{"compound": "ZnGa2SiAs4", "space_group": "I-42m", "system": "-1% biaxial strain in the (100) plane", "method": "HSE06", "computed bandgap energy [eV]": 1.66}